ZrSb (zirconium antimonide) in P63/mmc by r²SCAN+rVV10 => ρ 7.00 g/cm^3, E_compound − E_competing phases 33 meV per atom, cohesion energy 5.19 eV/atom, Fermi-level density of states 0.65 per eV per atom
YCl3 (yttrium(III) chloride) in P63/m by r²SCAN+rVV10 => ρ 3.45 g/cm^3, cohesion energy 4.77 eV/atom; vs expt.: YCl3 (C2/m): density 2.67 g/cm³, cohesive energy 4.64 eV per atom (heats of formation)
MnCuZn2Sb2 in P-4m2 by r2SCAN => ΔE_f -0.1 eV/atom
α-lanthanum metaborate, gap: HSE06, wavelength: 589, thickness: 500 by an independent-particle absorption spectrum (r²SCAN, shifted to HSE06's gap) => computed absorption onset relative to the band gap 0.03 eV, variation of the optical absorption onset with polarisation 0.16 eV, α at λ = 589 nm 0.00 per μm, theoretical maximum solar cell efficiency for a film 500 nm thick 0.0 %, Abbe's number 77.1
NiSi2 in Fm-3m, -2.25% uniaxial strain along [001] by r2SCAN => ρ(300 K) 12 micro-ohm cm; vs expt.: unstrained NiSi2 (Fm-3m): resistivity 50 μΩ cm (approximate value, silicide formed at 750 C)
YbCd2P2 in P-3m1 by r2SCAN => ΔE_f -0.7 eV/atom
Pd5TlP3 (palladium thallium phosphide) in Cmcm by r2SCAN => V/N 17 Å³ per atom
K2PdIF3 in Amm2 by r2SCAN => net spin moment 0.0 μ_B/atom